According to GFN1-xTB (tight binding), InN (indium nitride) (P63/mmc) has a conventional cell volume of 60.69 Å³, a number of formula units Z of 2 and a volume per atom of 15.17 Å³.

At the DFT-PBEsol level, GeTeSe4 (Cmmm) shows a unit cell volume (12 atoms) of 316.0 Å³ and a volume per atom of 26.33 Å³.

At the DFT-r2SCAN level, MnSbF8 (P21) shows a unit cell volume of 307.2 Å³, a number of formula units Z of 2 and a volume per atom of 15.36 Å³.

According to DFT-PBE, Y2STe2 (Amm2) has a unit cell volume (Z = 2) of 342.2 Å³.

According to DFT-PBE, NbBiO5 (niobium bismuth oxide) (Cc) has a cell volume (28 atoms) of 373.9 Å³.

According to DFT-PBEsol, ZrVFe2Ir2Ga2 (P-4m2) has a cell volume V (Z = 1) of 109.4 Å³.

According to DFT-r2SCAN, intermetallic Mg4Pt2Ag5Pd (Cm) has a cell volume V of 401.3 Å³, a number of formula units Z of 2 and a volume per atom of 16.72 Å³.

According to r2SCAN+rVV10, Zn7AlOF15 (Pmm2) has a unit-cell volume of 266.9 Å³ and a number of atoms in the cell of 24.

At the DFT-r2SCAN level, HfNiGe (hafnium nickel germanide) (Pnma) shows a conventional cell volume of 180.9 Å³ and a number of formula units Z of 4.

According to r2SCAN+rVV10, Ac2PbBiSb3 (actinium lead bismuth antimonide) (P-4m2) has a cell volume V (Z = 1) of 248.5 Å³.

At the MACE-MPA-0 (machine-learned potential) level, TiTaO4 (titanium tantalum oxide) (I-4m2) shows a volume of the conventional unit cell (Z = 2) of 150.5 Å³ and a volume per atom of 12.54 Å³.

At the r2SCAN+U level, SrUNbO6 (P-31c) shows a conventional cell volume (Z = 2) of 279.9 Å³ and a volume per atom of 15.55 Å³.

At the PBEsol+D3(BJ) level, MgHgPb2P4 (magnesium mercury lead phosphide) (I-4) shows a cell volume V (16 atoms) of 412.1 Å³.

According to DFT-PBEsol, B4P2AsSb (R3m) has a unit cell volume (hexagonal axes, 24 atoms) of 326.4 Å³ and a volume per atom of 13.60 Å³.

According to MACE-MPA-0 (machine-learned potential), intermetallic Ti3Ir2CoAl3 (P-62m) has a volume of the conventional unit cell (Z = 1) of 132.8 Å³.

At the DFT-PBEsol level, D022 NbAl3 shows a unit cell volume (8 atoms) of 125.3 Å³.

According to PET-OMAD-S (machine-learned potential), R8 Sn has a unit cell volume (hexagonal axes) of 733.0 Å³, a number of atoms in the cell of 24 and a volume per atom of 30.54 Å³.

According to revTPSS, GaSb (gallium antimonide) has a cell volume V (Z = 4) of 229.7 Å³.

At the DFT-r2SCAN level, RbCdScTe3 (R3m) shows a cell volume V (hexagonal axes, 18 atoms) of 627.1 Å³.

At the DFT-r2SCAN level, TlPSSe2 (Immm) shows a volume of the conventional unit cell (Z = 4) of 555.5 Å³.

At the r2SCANh level, Ag3PbZn2O6 (silver lead zinc oxide) (C2/m) shows a volume of the conventional unit cell (24 atoms) of 322.1 Å³.

According to DFT-r2SCAN, Pt3AgAu (P1) has a cell volume of 240.2 Å³, a number of atoms in the cell of 15 and a volume per atom of 16.02 Å³.

According to DFT-HSE06, MgCd3S4 (Pmn21) has a cell volume V of 395.7 Å³ and a number of atoms in the cell of 16.

According to r2SCAN+U+rVV10, TiVCl4 (titanium vanadium chloride) (P2/c) has a conventional cell volume (Z = 2) of 266.6 Å³.

According to DFT-r2SCAN, Na2Fe2Ru2O9 (sodium iron ruthenium oxide) (P-3c1) has a unit cell volume of 321.0 Å³ and a number of formula units Z of 2.

At the PBE+U level, Fe5B3O9F (Cm) shows a unit cell volume (36 atoms) of 383.8 Å³.

At the DFT-PBEsol level, NaSbO3 (Cmcm) shows a conventional cell volume (40 atoms) of 463.9 Å³.

At the DFT-r2SCAN level, Pd4Se (palladium selenide) (P-421c) shows a unit-cell volume of 158.2 Å³ and a number of formula units Z of 2.

According to revPBE+D3, LaVO4 (lanthanum vanadium oxide) (P21/c) has a cell volume V of 334.1 Å³ and a number of formula units Z of 4.

At the vdW-DF2 level, MoWV2O8 (P1) shows a volume of the unit cell of 133.9 Å³ and a number of formula units Z of 1.

According to DFT-PBEsol, CrB2 (chromium boride) (R-3m) has a unit cell volume (hexagonal axes, 18 atoms) of 138.1 Å³ and a volume per atom of 7.671 Å³.

According to DFT-PBEsol, Ge2TiSiN4 (I-4) has a unit-cell volume (Z = 2) of 208.0 Å³.